DFT results

## YOF(0001) (R-3m) deposited on RbN3(100) (I4/mcm)
r2SCAN+rVV10 with HSE06 band edges results
valence band offset of the film with respect to the substrate: -1.11 eV
conduction band offset of the film with respect to the substrate: -0.01 eV

## LaScAs [P4/nmm]
r2SCAN+rVV10 results
magnitude of the Sc quadrupole coupling constant: 5.08 MHz
highest zero-field quadrupole resonance frequency of the Sc nuclei: 1.09 MHz
electric field gradient (EFG) Vzz at arsenic nuclei: 3.31 ×10²¹ V/m²
electric field gradient asymmetry η at the arsenic nucleus: 0.00
magnitude of the As quadrupole coupling constant: 24.9 MHz
highest zero-field quadrupole resonance frequency of the As nuclei: 12.4 MHz

## HPbOI [Pnma], (010) facet, 6.3 Å thin film
HSE results
CBM depth below vacuum: 2.2 eV

## AgAlS2 [R-3m], CB electrons
HSE06 + SOC results
300 K Seebeck coefficient when doped to 1e+18 carriers per cubic centimeter: -499 μV/K
300 K Seebeck coefficient when doped to 1e+19 carriers per cubic centimeter: -303 μV/K
300 K Seebeck coefficient when doped to 1e+20 carriers per cubic centimeter: -126 μV/K
300 K Seebeck coefficient when doped to 1e+21 carriers per cubic centimeter: -35 μV/K